Computed values

| formula | symmetry | method | remark | result |
|---|---|---|---|---|
| Si₅GeC₄ | Imm2 | r²SCAN | - | cell volume (20 atoms) 238.4 Å³ |
| Sn₂HgAs₂ | R-3m | r2SCAN+rVV10 | - | volume of the unit cell (hexagonal axes, 15 atoms) 380.6 Å³ |
| Al₄CuRu | R-3m | GGA-PBEsol | - | cell volume (hexagonal axes) 291.7 Å³; number of formula units Z 3 |
| Cd2Au2InSn | P-4m2 | PET-OMat-S (machine-learned potential) | - | unit cell volume 145.1 Å³; number of formula units Z 1 |
| C24H28F10N2O6 | P-1 | r2SCAN+rVV10 | - | unit cell volume 637.7 Å³; number of formula units Z 1 |
| CuAgSb₂ | P-3m1 | WC | - | unit cell volume 84.13 Å³; number of atoms in the cell 4; volume per atom 21.03 Å³ |
| Al₂WTi₂C₄ | R-3m | r²SCAN | - | cell volume (hexagonal axes, Z = 3) 300.5 Å³ |
| TiSc₂N₂ | Immm | HISS | - | unit cell volume 127.9 Å³; number of atoms in the cell 10 |
| GaCa | Cmcm | PBE+D3(BJ) | - | volume of the unit cell (Z = 4) 197.9 Å³; volume per atom 24.74 Å³ |
| Nb₃AgS₆ | P6₃/mcm | r²SCAN | - | unit-cell volume 397.8 Å³; number of formula units Z 2 |
| SnInBiGeTe₆ | P-3 | r2SCAN+rVV10 | - | unit-cell volume 674.8 Å³; number of atoms in the cell 20; volume per atom 33.74 Å³ |
| GaMn₁₂Tm₂Ge₁₁ | P6mm | GGA-PBE | - | unit cell volume 375.7 Å³; number of atoms in the cell 26; volume per atom 14.45 Å³ |
| MgNiO2 | Pmmm | PET-OMat-S (machine-learned potential) | - | volume of the conventional unit cell 38.10 Å³; number of formula units Z 1 |
| AlNi₇ | I4/mmm | GGA-PBEsol | - | cell volume 170.0 Å³; number of formula units Z 2; volume per atom 10.62 Å³ |
| PbPdK₂O₄ | I-4m2 | SevenNet-0 (machine-learned potential) | - | conventional cell volume 255.7 Å³; number of atoms in the cell 16; volume per atom 15.98 Å³ |
| AlFeSi | I4mm | r²SCAN | - | cell volume (6 atoms) 72.48 Å³ |
| ZrHfSi₂O₈ | Cm | GGA-PBEsol | - | cell volume V 288.3 Å³; number of formula units Z 2 |
| GaRuFe | Pm | GGA-PBEsol | doubtful: it relaxed to a cell whose proportions differ from the given one's by over 8% | cell volume V 74.78 Å³; number of atoms in the cell 6 |
| Zn₂Pt₃Ti₂ | R-3m | GGA-PBEsol | - | conventional cell volume (hexagonal axes) 332.2 Å³; number of atoms in the cell 21 |
| CuIn4 | I4/mmm | r²SCAN | - | unit cell volume (Z = 2) 225.5 Å³; volume per atom 22.55 Å³ |
| AlPtLa₂ | Amm2 | PET-MAD-S 1.6 (machine-learned potential) | - | cell volume V (Z = 2) 216.0 Å³ |
| MgBiS2I | C2/m | vdW-DF-cx | - | unit cell volume 501.8 Å³; number of atoms in the cell 20 |
| LaCaN | P4/nmm | GGA-PBEsol | - | unit-cell volume 156.0 Å³; number of atoms in the cell 6; volume per atom 26.00 Å³ |
| WTi₄Ge₃ | I4/mcm | r²SCAN | - | conventional cell volume 502.4 Å³; number of atoms in the cell 32 |
| rutile MgF2 | P42/mnm | GGA-PBEsol | - | cell volume (Z = 2) 65.36 Å³ |
| Sc₂CuInO₄ | P-6m2 | PET-OMAD-S (machine-learned potential) | - | conventional cell volume 107.4 Å³; number of atoms in the cell 8 |
| Cr₈Ta₃Hf | P-4m2 | PET-OMat-S (machine-learned potential) | - | cell volume 169.0 Å³; number of formula units Z 1 |
| Al₂In₂P₂SbAs | Pm | GGA-PBEsol | - | unit cell volume (8 atoms) 204.9 Å³ |
| hafnium mononitride (HfN) | P-62m | r²SCAN | - | volume of the conventional unit cell (Z = 3) 75.79 Å³ |
| GaAuSe₂ | P-4m2 | GGA-PBEsol | - | cell volume V 97.04 Å³; number of atoms in the cell 4; volume per atom 24.26 Å³ |
| BiTaO₅ | P4/n | r2SCAN+D3(BJ) | - | conventional cell volume 189.7 Å³; number of atoms in the cell 14 |
| IrO2 | P42/mnm | GGA-PBEsol | - | unit cell volume (Z = 2) 63.32 Å³ |